Computed values

r²SCAN gives a (1 0 2)-oriented surface of Pd4Se (P-42_1c, No. 114) (outermost layer Pd, subsurface Se) an outward displacement of the outermost Pd atoms relative to the slab centre of -0.60 angstrom.

r²SCAN gives a (0 0 1)-oriented surface of K2NaTlO3 (P2_1/c, No. 14) (outermost layer O, subsurface 2 K) an outward displacement of the outermost O atoms relative to the slab centre of -0.30 angstrom.

r²SCAN predicts that the (11-20) surface of Cu2GaAlO4 (P-3m1) (ending in Cu2GaAlO4 over Cu2GaAlO4) has an outward displacement of the outermost Cu atoms relative to the slab centre of -0.06 angstrom, an outward displacement of the outermost Ga atoms relative to the slab centre of -0.06 angstrom and an outward displacement of the outermost Al atoms relative to the slab centre of -0.34 angstrom.

r²SCAN predicts that the (110) surface of Ba2ZnGe2OS6 (P-421m) (ending in half a plane of Zn over 2 S) has an outward displacement of the outermost Zn atoms relative to the slab centre of -1.14 angstrom.

r²SCAN gives a (1 1 1)-oriented surface of Ti6Ga2O (Fm-3m, No. 225) (outermost layer a half-occupied layer of O, subsurface Ti3Ga) an outward displacement of the outermost O atoms relative to the slab centre of -0.24 angstrom.

r²SCAN predicts that a (1 0 0)-oriented surface of BaGaSbO5 (C2/c, No. 15) (outermost layer O, subsurface O and BaGaSbO) has an outward displacement of the outermost O atoms relative to the slab centre of -0.27 angstrom.

r²SCAN predicts that a (0 1 0)-oriented surface of ZnBeSe2 (Cm, No. 8) (outermost layer ZnBeSe2, subsurface ZnBeSe2) has an outward displacement of the outermost Zn atoms relative to the slab centre of -0.40 angstrom and an outward displacement of the outermost Be atoms relative to the slab centre of -0.51 angstrom.

r²SCAN predicts that the (111) surface of Be2C (Fm-3m) (ending in Be over C) has an outward displacement of the outermost Be atoms relative to the slab centre of -0.12 angstrom.

r²SCAN+U predicts that the (011) surface of BaMnFeF7 (P21/c) (ending in F over F, half a plane of F and BaFeF) has an outward displacement of the outermost F atoms relative to the slab centre of -0.18 angstrom.

r²SCAN gives a (1 0 0)-oriented surface of bodieite (Bi2(SO4)(TeO3)2) (outermost layer O, subsurface O and Bi) an outward displacement of the outermost O atoms relative to the slab centre of 0.09 angstrom.

r²SCAN predicts that the (131) surface of HfZr5N6 (C2/m) (ending in HfZr5N6 over HfZr5N6) has an outward displacement of the outermost N atoms relative to the slab centre of 0.07 angstrom, an outward displacement of the outermost Zr atoms relative to the slab centre of -0.12 angstrom and an outward displacement of the outermost Hf atoms relative to the slab centre of -0.12 angstrom.

r²SCAN predicts that a (0 1 0)-oriented surface of Sr2Ag3Au (Cm, No. 8) (outermost layer Sr2Ag3Au, subsurface Sr2Ag3Au) has an outward displacement of the outermost Sr atoms relative to the slab centre of -0.18 angstrom, an outward displacement of the outermost Ag atoms relative to the slab centre of 0.02 angstrom and an outward displacement of the outermost Au atoms relative to the slab centre of -0.12 angstrom.